Calculations on trigonal Ac₂SiBr₂ (P3̄m1) with r2SCAN+rVV10 yield a density-of-states mass of conduction electrons of 1.1 m_e, a conduction band effective density of states Nc at room temperature of 2.7e+19 cm⁻³, an E_CB2 − E_CB1 of 2.30 eV, an effective mass of a hole (m*h) of 1.1 m_e, a DOS effective mass m*_DOS (holes) of 7.1 m_e and an effective density of states in the valence band at room temperature of 4.8e+20 cm⁻³.